DFT results

compound, space group, theory, remark, result
BaSrAuN, Cmcm, r2SCAN + spin-orbit coupling, "The undoped crystal's own electrons and holes change the coefficient by 10 μV/K or more up to 10¹⁹ per cm³ at 300 K, up to 10²⁰ at 600 K and up to 10²¹ at 900 K, and the second set's often at heavier doping and lower temperature too. Those values, of which some even have their sign reversed, hang on the gap, and on giving electrons and holes the same relaxation time. r2SCAN usually makes a gap too narrow", intrinsic thermopower at 600 K -57 uV/K; intrinsic thermopower at 900 K -92 uV/K
Nb3TaSr4O14, Amm2, SevenNet-l3i5 (machine-learned potential), -, Γ-point frequency of the computational cell's topmost phonon branch 818.6 cm⁻¹